{"compound": "Ag4CaP2", "space_group": "#166", "method": "TM", "volume of the conventional unit cell (hexagonal axes) [Å³]": 380.6, "number of atoms in the cell": 21}
{"compound": "ScTaNi4Ga2", "space_group": "#187", "method": "MACE-MPA-0 (machine-learned potential)", "volume of the conventional unit cell (8 atoms) [Å³]": 112.8}